Computed values

Mo2O3 [R-3c] was studied in HSE06, where its phonon MFP at 50% of cumulative κ$_L$ at 300 K from the HSE06 Boltzmann transport equation equals 87.5 nm and its relative contribution of four-phonon processes to the scattering of heat-carrying modes at 300 K, from the Boltzmann transport equation with HSE06 equals 0.8 %.